Calculated properties

crystal, space group, functional, result
MgHgTeSe, Pmm2, GGA-PBEsol, conventional cell volume (4 atoms) 122.4 Å³
L12 FeNi₃, Pm3̄m, GGA-PBEsol, volume of the conventional unit cell (Z = 1) 42.39 Å³
BaLa₄Y₅, P6̄m2, GGA-PBE, conventional cell volume (Z = 1) 360.6 Å³; volume per atom 36.06 Å³
InAl4Sb5, I-4, MACE-MPA-0 (machine-learned potential), unit-cell volume (20 atoms) 619.5 Å³; volume per atom 30.98 Å³
LiCo₂P₂, I4/mmm, DFT-LDA, unit cell volume 119.5 Å³; number of formula units Z 2; volume per atom 11.95 Å³
RbMg₄P₂As, P4/mmm, r²SCAN, conventional cell volume 200.7 Å³; number of formula units Z 1; volume per atom 25.09 Å³
CsRbSnCl6, F-43m, SevenNet-0 (machine-learned potential), volume of the conventional unit cell 1202 Å³; number of formula units Z 4
Ba₄BiSb, Cmmm, GGA-PBE, cell volume (24 atoms) 1092 Å³
TiMoN, P3m1, GGA-PBEsol, conventional cell volume (3 atoms) 35.84 Å³
SO₆I₂, C2/c, DFT-LDA, cell volume V (36 atoms) 539.7 Å³
B4 ZnO, -, optB88-vdW, unit-cell volume (4 atoms) 48.67 Å³
InScAsI, P6̄m2, rev-vdW-DF2, conventional cell volume 258.3 Å³; number of atoms in the cell 8; volume per atom 32.29 Å³
monoclinic Li2ZrO3, C2/c, r²SCAN, volume of the conventional unit cell 242.6 Å³; number of atoms in the cell 24
Pd₂Cu₈Zn, P1̄, r²SCAN, cell volume V 135.3 Å³; number of atoms in the cell 11
Rb₂LiAlCl₆, Fm3̄m, GGA-PBEsol, unit cell volume 937.2 Å³; number of atoms in the cell 40
NbWS₃Se, P3m1, PBE+D3(BJ), unit cell volume (Z = 1) 111.4 Å³